{"compound": "amorphous Si0.2Te0.704Se0.096", "method": "a learned potential", "ρ_mass [g/cc]": 4.696, "atomic density (N) [atoms/nm³]": 27.449, "mean coordination number (MCN)": 2.501}
{"compound": "AgAl5Te8", "space_group": "P-42m", "method": "r2SCAN+rVV10", "mass per unit volume [g/cc]": 4.82, "formation energy with respect to competing phases [meV/atom]": 8, "cohesive energy Ec [eV per atom]": 3.48}
{"compound": "amorphous In0.6Ge0.26Sn0.14O1.7", "method": "r2SCAN+rVV10", "remark": "a learned potential made the glass", "mass density ρm [g/cc]": 6.310, "Young modulus [GPa]": 109.078, "cation coordination number (mean)": 5.450, "average distance between bonded atoms [angstrom]": 2.065, "per-atom formation energy [eV per atom]": -1.787}
{"compound": "RuSi31", "space_group": "I-43m", "method": "r²SCAN", "mass per unit volume [g/cc]": 2.51, "formation energy with respect to competing phases [meV/atom]": 84, "cohesive energy Ec [eV per atom]": 4.69}
{"compound": "Ta3Co20B6", "space_group": "Fm-3m", "method": "r²SCAN", "mass per unit volume [g/cc]": 10.21, "formation energy with respect to competing phases [meV/atom]": 33, "cohesive energy Ec [eV per atom]": 5.59, "DOS(EF) [per eV per atom]": 0.65}
{"compound": "rock-salt AgF", "space_group": "Fm-3m", "system": "no spin", "experiment": "AgF (rock salt (B1), Fm-3m): density = 7.076 g/cm³", "method": "r²SCAN", "mass per unit volume [g/cc]": 7.06, "DOS(EF) [per eV per atom]": 0.085}
{"compound": "La2Pd3AlSn4", "space_group": "P-4m2", "method": "r²SCAN", "mass per unit volume [g/cc]": 7.97}
{"compound": "amorphous Hf58La21Si21 oxide", "method": "r2SCAN+rVV10", "remark": "a learned potential made the glass", "dens. [g/cc]": 7.42}
{"compound": "Er2CuSe", "space_group": "Cmcm", "method": "r²SCAN", "mass per unit volume [g/cc]": 9.01, "formation energy with respect to competing phases [meV/atom]": 11, "DOS(EF) [per eV per atom]": 0.46}
{"compound": "amorphous Sn0.6In0.26Ga0.14Ox", "method": "r2SCAN+rVV10", "remark": "a learned potential made the glass", "mass density ρm [g/cc]": 6.559, "Young modulus [GPa]": 118.903, "cation coordination number (mean)": 5.676, "average distance between bonded atoms [angstrom]": 2.074, "per-atom formation energy [eV per atom]": -1.795}
{"compound": "amorphous Fe0.35Ni0.3B0.35", "method": "r²SCAN", "remark": "a learned potential made the glass", "dens. [g/cc]": 7.37}
{"compound": "MgIrSn2", "space_group": "Cmcm", "method": "r²SCAN", "mass per unit volume [g/cc]": 9.236, "average nearest-neighbor distance ⟨dNN⟩ [angstrom]": 2.752, "lattice parameter a [angstrom]": 4.076, "lattice parameter b [angstrom]": 9.849, "c [angstrom]": 8.132, "mean Mg-site bond distance (CN = 13) [angstrom]": 3.201}
{"compound": "HgSe2", "space_group": "Pa-3", "method": "r2SCAN+rVV10", "mass per unit volume [g/cc]": 7.82, "formation energy with respect to competing phases [meV/atom]": 99, "cohesive energy Ec [eV per atom]": 2.12}
{"compound": "rubidium bisulfide", "space_group": "P2_1/m", "method": "r²SCAN", "mass per unit volume [g/cc]": 2.469, "average nearest-neighbor distance ⟨dNN⟩ [angstrom]": 1.920, "lattice parameter a [angstrom]": 4.588, "lattice parameter b [angstrom]": 5.141, "c [angstrom]": 6.899, "β (conventional cell) [degrees]": 101.5}
{"compound": "diantimony pentoxide", "space_group": "C2/c", "experiment": "density = 6.7 g/cm³, cohesive energy = 4.2 eV per atom", "method": "r²SCAN", "mass per unit volume [g/cc]": 6.65, "formation energy with respect to competing phases [meV/atom]": -127, "cohesive energy Ec [eV per atom]": 4.17}
{"compound": "Zn3AlAsSe3", "space_group": "C222_1", "method": "r²SCAN", "mass per unit volume [g/cc]": 4.81, "cohesive energy Ec [eV per atom]": 3.03}
{"compound": "Pd25Ge9", "space_group": "P-3", "method": "r2SCAN+rVV10", "mass per unit volume [g/cc]": 11.03, "formation energy with respect to competing phases [meV/atom]": 12, "cohesive energy Ec [eV per atom]": 4.80, "DOS(EF) [per eV per atom]": 0.38}
{"compound": "CoFe4Te4", "space_group": "Pmm2", "method": "r²SCAN", "mass per unit volume [g/cc]": 6.58, "formation energy with respect to competing phases [meV/atom]": 55, "cohesive energy Ec [eV per atom]": 3.70}
{"compound": "amorphous silicon aluminum yttrium oxynitride (Al/(Si+Al+Y) = 0.35, Y/(Si+Al+Y) = 0.13, N/(N+O) = 0.15)", "method": "r2SCAN+rVV10", "remark": "a learned potential made the glass", "dens. [g/cc]": 3.13}
{"compound": "CsRb3Cd4Cl12", "space_group": "Im-3", "method": "r2SCAN+rVV10", "mass per unit volume [g/cc]": 3.80, "formation energy with respect to competing phases [meV/atom]": 13, "cohesive energy Ec [eV per atom]": 3.02}
{"compound": "amorphous Si28Ge20Sb18Se34", "method": "r2SCAN+rVV10", "remark": "a learned potential made the glass", "mass density ρm [g/cc]": 4.345, "Young modulus [GPa]": 37.613, "average CN": 3.160, "average distance between bonded atoms [angstrom]": 2.477, "per-atom formation energy [eV per atom]": -0.070}
{"compound": "AgCuGa2Te2Se2", "space_group": "C2", "method": "r2SCAN+rVV10", "mass per unit volume [g/cc]": 5.86, "formation energy with respect to competing phases [meV/atom]": 34, "cohesive energy Ec [eV per atom]": 3.37}
{"compound": "Ru3PdGa4", "space_group": "P4/mmm", "method": "r²SCAN", "mass per unit volume [g/cc]": 10.41, "formation energy with respect to competing phases [meV/atom]": 28, "cohesive energy Ec [eV per atom]": 4.71, "DOS(EF) [per eV per atom]": 0.57}
{"compound": "BaMo2(PO4)3", "space_group": "R-3c", "method": "r2SCAN+U", "mass per unit volume [g/cc]": 3.96}